Computed values

compound & symmetry & method & result \\
\hline
HgRhS$_2$O$_8$ & #2 & r2SCAN shifted to the HSE06 gap & refractive index at 589 nm in a direction 47° from the a axis 1.89; refractive index at 589 nm in a direction 30° from the b axis 2.11; refractive index at 589 nm at 17° to the c axis 2.51 \\
Rh$_2$YB$_2$C & #139 & r2SCAN & number of electrons in occupied 4d states per Y atom 1.7; mean energy of the filled yttrium 4d states measured from the Fermi level -3.16 eV; number of electrons in occupied 4d states per Rh atom 8.2; mean energy of the filled rhodium 4d states measured from the Fermi level -2.69 eV; number of electrons in occupied 2p states per B atom 2.4; mean energy of the filled boron 2p states measured from the Fermi level -4.57 eV \\